Computed values

L10 CuAu (P4/mmm)
functional: PBEsol+D3(BJ)
volume of the unit cell (2 atoms): 27.78 Å³

tetragonal WNbSi$_2$P$_2$ (P4mm)
functional: DFT-PBEsol
conventional cell volume: 86.69 Å³
number of atoms in the cell: 6

tetragonal CsSrBrCl$_2$ (P4/mbm)
functional: r2SCAN+rVV10
volume of the conventional unit cell: 731.2 Å³
number of formula units Z: 4
volume per atom: 36.56 Å³

rhombohedral K$_4$MgAsP (R3m)
functional: DFT-r2SCAN
volume of the unit cell (hexagonal axes, Z = 3): 792.2 Å³
volume per atom: 37.72 Å³

Zn2Pb2As3P (R3m)
functional: DFT-PBEsol
unit cell volume (hexagonal axes): 610.4 Å³
number of formula units Z: 3

BaCuAlSi2S7 (P31)
functional: DFT-r2SCAN
unit-cell volume (36 atoms): 790.9 Å³
volume per atom: 21.97 Å³

orthorhombic Si$_2$CN$_4$ (Aea2)
functional: DFT-PBEsol
unit cell volume (Z = 4): 374.4 Å³
volume per atom: 13.37 Å³

trigonal Al$_3$PAsSb (P3m1)
functional: PET-OMat-S (machine-learned potential)
unit cell volume: 148.1 Å³
number of atoms in the cell: 6
volume per atom: 24.68 Å³

rock-salt PbTe (Fm$\bar{3}$m)
functional: DFT-PBE
cell volume V: 281.5 Å³
number of atoms in the cell: 8

Ti3Co3IrAl (C2221)
functional: PET-OMat-S (machine-learned potential)
cell volume V: 433.4 Å³
number of atoms in the cell: 32

trigonal BaAl$_2$Si$_2$O$_8$ (P$\bar{3}$)
functional: SevenNet-l3i5 (machine-learned potential)
unit cell volume: 196.5 Å³
number of formula units Z: 1

cubic Sc$_5$AgS$_8$ (F$\bar{4}$3m)
functional: PET-MAD-S 1.6 (machine-learned potential)
unit cell volume: 1237 Å³
number of formula units Z: 4

rock-salt TaC (Fm$\bar{3}$m)
functional: DFT-PBEsol
unit cell volume: 87.73 Å³
number of atoms in the cell: 8

LuMn26Co27 (Pm-3m)
functional: DFT-r2SCAN
unit cell volume (Z = 1): 638.8 Å³
volume per atom: 11.83 Å³

rhombohedral BiSb$_3$ (R$\bar{3}$m)
functional: optB88-vdW
cell volume (hexagonal axes): 851.1 Å³
number of atoms in the cell: 24

monoclinic Ge$_3$AsTe$_6$ (P2$_1$/m)
functional: r2SCAN+D4
unit-cell volume (20 atoms): 584.2 Å³
volume per atom: 29.21 Å³

A15 Mo3Al (Pm-3n)
functional: DFT-HSE06
volume of the unit cell: 119.0 Å³
number of formula units Z: 2

monoclinic Ir$_2$BiAsS$_2$ (P2$_1$)
functional: DFT-r2SCAN
unit-cell volume: 217.6 Å³
number of formula units Z: 2

CuAlCl4 (P-42c)
functional: DFT-PBE
unit cell volume (Z = 2): 320.8 Å³

CuPt-ordered In$_2$SbAs
functional: r2SCAN+rVV10
volume of the conventional unit cell (hexagonal axes): 376.3 Å³
number of formula units Z: 3

orthorhombic Cd$_2$ZnSe$_3$ (Pnma)
functional: r2SCAN+rVV10
unit cell volume: 642.7 Å³
number of formula units Z: 4

tetragonal MnFe$_4$Co$_{15}$ (P4/mmm)
functional: DFT-PBEsol
volume of the unit cell: 207.9 Å³
number of atoms in the cell: 20

weberite-type La3TaO7 (Cmcm)
functional: DFT-r2SCAN
unit cell volume: 659.4 Å³
number of atoms in the cell: 44

Cr4IrCoSi2 (P-4m2)
functional: DFT-r2SCAN
remark: doubtful
unit-cell volume (Z = 1): 99.18 Å³